{"formula": "MgSe4Tl2", "sg": "R-3m, no. 166", "xc": "r2SCAN+D3(BJ)", "heat of formation [eV/atom]": -0.59}
{"formula": "CMn2Mo", "sg": "Cmcm, no. 63", "case": "double counting: fixed, bands: pbesol, kelvin: 600", "xc": "PBEsol+DMFT at 600 K with a fixed double counting, paramagnetic", "charge gap of the paramagnetic DMFT solution [eV]": 0.0, "correlation-induced mass enhancement calculated with DMFT": 2.20, "DMFT Sommerfeld coefficient C_el/T per formula unit [mJ/(mol K²)]": 30.3, "largest screened local moment along one axis from paramagnetic DMFT [μ_B]": 1.04, "max. local √⟨m_z²⟩ (DMFT) [μ_B]": 2.26}
{"formula": "SV", "sg": "Cmcm, no. 63", "xc": "r2SCAN shifted to the HSE06 gap", "direct-transition absorption onset at α = 1 × 10⁴ cm⁻¹ [eV]": 2.84, "calculated absorption onset relative to the band gap [eV]": 0.17, "direct-transition absorption onset at α = 10 × 10⁴ cm⁻¹ [eV]": 2.97, "coefficient of direct absorption for 589 nm light [per μm]": 0.00, "ideal solar conversion efficiency of a 0.5 micron thick PV cell without phonon-assisted absorption [%]": 6.3}
{"formula": "FrI6K5", "sg": "C2/m, no. 12", "xc": "r2SCAN+rVV10", "electron effective mass m* [m_0]": 0.34}
{"formula": "NpPuRb2Se4", "sg": "P2/m, no. 10", "xc": "r2SCAN+rVV10", "heat of formation [eV/atom]": -1.81}
{"formula": "PbV5", "sg": "Cmmm, no. 65", "xc": "GGA-PBEsol", "remark": "without LO-TO splitting", "highest phonon wavenumber at q = 0 (without LO–TO splitting) [cm⁻¹]": 321}
{"formula": "AlPt2Sr2", "sg": "Fdd2, no. 43", "xc": "r²SCAN", "bulk modulus B_0 [GPa]": 68}
{"formula": "Ba2Cu2F12Ga", "sg": "P-1, no. 2", "xc": "r²SCAN", "magnitude of the Cu quadrupole coupling constant [MHz]": 40.2, "highest Cu NQR frequency [MHz]": 20.2, "V_zz(Ga) [×10²¹ V/m²]": -5.44, "EFG asymmetry (Ga)": 0.15, "magnitude of the Ga quadrupole coupling constant [MHz]": 22.5, "highest Ga NQR frequency [MHz]": 11.3}
{"formula": "Ba2In3Rh2", "sg": "C2/m, no. 12", "case": "(010) surface, top layer Ba2In3Rh2, then Ba2In3Rh2", "xc": "r²SCAN", "outward displacement of the outermost Ba atoms relative to the slab centre [angstrom]": 0.43, "outward displacement of the outermost Rh atoms relative to the slab centre [angstrom]": -0.40}
{"formula": "KO3V", "sg": "Pbcm, no. 57", "xc": "G0W0 from r2SCAN", "calculated direct QP gap (G₀W₀+SOC) [eV]": 5.83, "calculated ΔE_g (direct minus fundamental, SOC-corrected G0W0) [eV]": 0.02}
{"formula": "Ga2O8SbTa", "sg": "Cmmm, no. 65", "case": "at 600 K", "xc": "r²SCAN", "phonon frequency at which cumulative κ_lat reaches 50% of the total [cm⁻¹]": 95, "phonon frequency at which cumulative κ_lat reaches 90% of the total [cm⁻¹]": 284}
{"formula": "AsClGaH", "sg": "P3m1, no. 156", "xc": "an independent-particle absorption spectrum (r2SCAN, shifted to HSE06's gap)", "calculated blueshift of the optical absorption onset from the electronic band gap [eV]": 0.00, "Δn(589 nm)": 0.699, "refractive index at 589 nm": 2.57}
{"formula": "Ag4Ga3GeSr2", "sg": "P-4m2, no. 115", "xc": "r²SCAN", "N(E_F) [per eV per atom]": 0.41}
{"formula": "Mg9Sc11Zn4", "sg": "Cmmm, no. 65", "xc": "r²SCAN", "bulk resistivity times mean free path along the axis where the product is largest [×10⁻¹⁶ Ω m²]": 33.4, "current spin polarization [%]": -1}
{"formula": "BaCa4N6Si2", "sg": "C2/c, no. 15", "xc": "an estimate of Ce³⁺'s light (r2SCAN+U ΔSCF and a learned potential's force constants)", "estimated Ce³⁺ Stokes shift [eV]": 0.66, "predicted full width at half maximum of each of the two Ce³⁺ emission sub-bands at 300 K [meV]": 333}
{"formula": "Al5Au2La", "sg": "Immm, no. 71", "xc": "r²SCAN", "ε_2 at 0.5 eV excluding the intraband (Drude) term": 30, "ε_2 at 0.75 eV excluding the intraband (Drude) term": 41, "ε_2 at 1 eV excluding the intraband (Drude) term": 37, "ε_2 at 1.25 eV excluding the intraband (Drude) term": 30, "ε_2 at 1.5 eV excluding the intraband (Drude) term": 33, "ε_2 at 2 eV excluding the intraband (Drude) term": 32}
{"formula": "As2EuLaPd2", "sg": "P-3m1, no. 164", "xc": "r²SCAN", "orbital-resolved DOS at E_F for La 5d (eV⁻¹ per La atom)": 0.23, "orbital-resolved DOS at E_F for La 4f (eV⁻¹ per La atom)": 0.038, "orbital-resolved DOS at E_F for Eu 5d (eV⁻¹ per Eu atom)": 0.16, "orbital-resolved DOS at E_F for Eu 4f (eV⁻¹ per Eu atom)": 2.40, "orbital-resolved DOS at E_F for Pd 4d (eV⁻¹ per Pd atom)": 0.20, "orbital-resolved DOS at E_F for As 4s (eV⁻¹ per As atom)": 0.008}
{"formula": "CoMoN2", "sg": "P63/mmc, no. 194", "xc": "r²SCAN", "shear modulus [GPa]": 145, "E [GPa]": 370}
{"formula": "ZrGe2 (010) [Cmcm]/FePt (001) [P4/mmm] stack", "xc": "r2SCAN+rVV10", "work of separation W_sep [J m-2]": 4.48, "shortest film–substrate distance [angstrom]": 2.54, "work function difference (ZrGe2 minus FePt) [eV]": -0.24}
{"formula": "Ti8RhCu3", "sg": "P4/mmm", "xc": "r²SCAN", "mean Bader atomic volume of titanium [Å³]": 12.9, "mean Bader atomic volume of rhodium [Å³]": 20.6, "mean Bader atomic volume of copper [Å³]": 18.3}
{"formula": "O6SbScZn2", "sg": "R3, no. 146", "xc": "r²SCAN", "highest electromechanical coupling k² in the thickness-shear mode [%]": 2.0, "maximum effective transverse piezoelectric stress constant of a clamped thin film [C/m²]": 0.98, "largest piezoelectric energy harvesting (PEH) figure of merit [GPa]": 4.2}
{"formula": "Be2H5K", "sg": "C2, no. 5", "xc": "r2SCAN shifted to the HSE06 gap", "direct-transition absorption onset at α = 1 × 10⁴ cm⁻¹ [eV]": 6.63, "calculated absorption onset relative to the band gap [eV]": 0.81, "direct-transition absorption onset at α = 10 × 10⁴ cm⁻¹ [eV]": 7.02, "coefficient of direct absorption for 589 nm light [per μm]": 0.00, "ideal solar conversion efficiency of a 0.5 micron thick PV cell without phonon-assisted absorption [%]": 0.0}
{"formula": "Li4BiCuO6", "sg": "C2", "xc": "r²SCAN", "hole effective mass at 11° from the a axis [m_0]": 4.6, "m_h* along b [m_0]": 6.4, "hole mass 11° off the ab-plane normal [m_0]": 21}
{"formula": "Mg2O8V3", "sg": "C2/m, no. 12", "xc": "r2SCAN+U", "V_zz(Mg) [×10²¹ V/m²]": -0.99, "EFG asymmetry (Mg)": 0.46, "magnitude of the Mg quadrupole coupling constant [MHz]": 4.76, "highest Mg NQR frequency [MHz]": 1.38}
{"formula": "α-Al2O3", "sg": "R-3c, no. 167", "case": "point defect S_O", "xc": "r2SCAN with HSE06 band edges", "remark": "further charges may be stable", "(4+/2+) level relative to the valence band maximum [eV]": 1.16, "(4+/2+) level's depth below the conduction band minimum [eV]": 6.93, "(2+/1+) level relative to the valence band maximum [eV]": 1.66, "(2+/1+) level's depth below the conduction band minimum [eV]": 6.44, "(1+/0) level relative to the valence band maximum [eV]": 2.00, "donor ionization energy (1+/0) [eV]": 6.09}
{"formula": "ZnSe (110) [F-43m] on a GaP (110) [F-43m] substrate", "xc": "r2SCAN+rVV10 with HSE06 band edges", "hole barrier from ZnSe into GaP [eV]": -0.480, "electron barrier from GaP into ZnSe [eV]": -0.351}
{"formula": "CaF8LiU", "sg": "I-4, no. 82", "xc": "r2SCAN+U", "net spin moment [Bohr magnetons per atom]": 0.09}
{"formula": "BaNdGaO4", "sg": "I4mm", "case": "(001) surface", "xc": "r²SCAN", "remark": "may be polar", "surface energy γ [J m-2]": 0.98}
{"formula": "EuO8RbS2", "sg": "C2/c, no. 15", "xc": "r²SCAN", "vibrational Helmholtz energy A_vib at 50 K [meV/atom]": 86, "vibrational Helmholtz energy A_vib at 100 K [meV/atom]": 83, "vibrational Helmholtz energy A_vib at 200 K [meV/atom]": 72, "vibrational Helmholtz energy A_vib at 298 K [meV/atom]": 53, "vibrational Helmholtz energy A_vib at 600 K [meV/atom]": -36, "vibrational Helmholtz energy A_vib at 1000 K [meV/atom]": -205}
{"formula": "Cd2Al2Se3Te2", "sg": "P-3m1", "xc": "rVV10", "lowest optical phonon frequency at Γ (imaginary shown as negative) [cm⁻¹]": 24.66}
{"formula": "KTaP2O6(P2O7)", "sg": "P212121", "case": "interstitial H", "xc": "DD-RSH-CAM", "(1+/0) level relative to the valence band maximum [eV]": 6.04, "donor ionization energy (1+/0) [eV]": 2.01, "acceptor ionization energy (0/1−) [eV]": 7.16, "(0/1−) level's depth below the conduction band minimum [eV]": 0.89}
{"formula": "As2O13Zr4", "sg": "C2, no. 5", "xc": "r²SCAN", "volume per atom [A^3/atom]": 15.4}